Simulation summary

* BeIr5Mg2B2 (P4/mbm, #127): PBEsol, quasi-harmonic to first order average linear thermal expansion coefficient from 300 to 1000 K calculated with PBEsol 8.8 ppm/K, direction-averaged linear CTE at room temperature from PBEsol 7.8 ppm/K, mode-averaged Grüneisen parameter at room temperature calculated with the PBEsol functional 1.89, isochoric thermal pressure coefficient at room temperature calculated with the PBEsol functional 5.55 MPa/K
* Nb7B6C3 (Cmmm): PBEsol, quasi-harmonic to first order average linear thermal expansion coefficient from 300 to 1000 K calculated with PBEsol 6.7 ppm/K, direction-averaged linear CTE at room temperature from PBEsol 5.3 ppm/K, mode-averaged Grüneisen parameter at room temperature calculated with the PBEsol functional 1.67, isochoric thermal pressure coefficient at room temperature calculated with the PBEsol functional 4.64 MPa/K
* TmPd2Si2 (I4/mmm): PBEsol, quasi-harmonic to first order average linear thermal expansion coefficient from 300 to 1000 K calculated with PBEsol 11.8 ppm/K, direction-averaged linear CTE at room temperature from PBEsol 11.2 ppm/K, mode-averaged Grüneisen parameter at room temperature calculated with the PBEsol functional 2.04, isochoric thermal pressure coefficient at room temperature calculated with the PBEsol functional 4.77 MPa/K
* Ta2BaO6 (Pbam, #55): PBEsol, quasi-harmonic to first order average linear thermal expansion coefficient from 300 to 1000 K calculated with PBEsol 8.3 ppm/K, direction-averaged linear CTE at room temperature from PBEsol 7.3 ppm/K, mode-averaged Grüneisen parameter at room temperature calculated with the PBEsol functional 1.09, isochoric thermal pressure coefficient at room temperature calculated with the PBEsol functional 2.56 MPa/K
* AlHf3N (Cmcm, #63): PBEsol, quasi-harmonic to first order average linear thermal expansion coefficient from 300 to 1000 K calculated with PBEsol 7.5 ppm/K, direction-averaged linear CTE at room temperature from PBEsol 6.8 ppm/K, mode-averaged Grüneisen parameter at room temperature calculated with the PBEsol functional 1.43
* Pt2Pd2Ca2As3 (I-4m2, #119): PBEsol, quasi-harmonic to first order average linear thermal expansion coefficient from 300 to 1000 K calculated with PBEsol 10.1 ppm/K, direction-averaged linear CTE at room temperature from PBEsol 9.7 ppm/K, mode-averaged Grüneisen parameter at room temperature calculated with the PBEsol functional 1.55